Computed values

r²SCAN gives Nb6InSn in Pm-3 a shear elastic modulus of 16.8 GPa, a Young modulus of 48.9 GPa, a lateral contraction ratio ν of 0.45, a mass per unit volume of 8.79 g/cm^3, a bulk modulus of 166 GPa and a universal anisotropy of 4.3. PBEsol, with the gap widened to HSE06's gives ilmenite-type calcium stannate an electronic part of the relative permittivity after widening the bandgap to that of HSE06 of 3.5 and an ε_static (Eg widened to the HSE06 value) of 11.0. r²SCAN gives lithium hexafluoroantimonate in #148 (300 K) a heat-carrier mean free path (median) of 11 nm, a thermal-conductivity-weighted median phonon group velocity of 2.0 km s⁻¹ and a median relaxation time of heat-carrying phonons of 4.9 ps. r²SCAN+rVV10 predicts that Ba2CuSb2 in C2/m has a Drude plasma energy ħΩ_p of 0.51 eV, an rms electron group velocity at EF of 2.52 ×10⁵ m/s, a figure of merit ρ0λ of 541 ×10⁻¹⁶ Ω m², a smallest intraband plasma frequency of 0.29 eV, a largest intraband plasma frequency of 0.71 eV and a ρ × λ (best axis) of 321 ×10⁻¹⁶ Ω m².